crystal	symmetry	case	theory	result
MnRh4Ga5	P4/mmm	-	r2SCAN	plasma frequency 3.86 eV; rms Fermi velocity 5.12 ×10⁵ m/s; resistivity times mean free path 19.6 ×10⁻¹⁶ Ω m²; lowest plasma frequency 3.70 eV; highest plasma frequency 3.94 eV; resistivity times mean free path along best axis 18.5 ×10⁻¹⁶ Ω m²
AgCu3In	P-1	(001) facet, thickness t = 6.1 Å	N12	theoretical band gap 0.00 eV
Y8AuAs3Te4	R-3m	-	r2SCAN+rVV10	resistivity times mean free path along worst axis 42.4 ×10⁻¹⁶ Ω m²; spin polarisation of current 19 %
Ga12Al6Ge	R-3	-	r2SCAN	quadrupole coupling size (Ge) 21.8 MHz; highest NQR line (Ge) 3.64 MHz
HfZrO4	Cmmm	-	r2SCAN	lowest optical phonon at the zone centre (negative if imaginary) 113.8 cm⁻¹; mean lattice thermal conductivity at 300 K 20.33 W/(m K); mean lattice thermal conductivity at 300 K with a single isotope of each element 20.54 W/(m K)
yttrium monosilicide (010) (Cmcm)/alumina (01-12) (R-3c) interface	-	-	r2SCAN+rVV10	shortest distance across 2.33 Å; interface dipole -0.192 eV
Sr2Cr3As2O2	I-4m2	P = 4 GPa	r2SCAN	lowest optical phonon at the zone centre (negative if imaginary) 94.05 cm⁻¹
BaPdZn	P-6m2	-	r2SCAN	mean Bader charge (Ba) 1.22 e; mean Bader charge (Pd) -1.06 e; mean Bader charge (Zn) -0.16 e